Simulation summary

monoclinic C<sub>12</sub>H<sub>7</sub>Cl<sub>3</sub> [No. 9]; r2SCAN+rVV10; electron DOS effective mass: 6.4 m_0; 300 K effective density of conduction-band states N<sub>C</sub>: 4.1e+20 per cm³; ΔE to next CB: 0.00 eV; effective hole mass: 3.7 m_0; DOS effective mass m*<sub>DOS</sub> (holes): 6.8 m_0; effective density of states at the valence band edge at 300 K: 4.4e+20 per cm³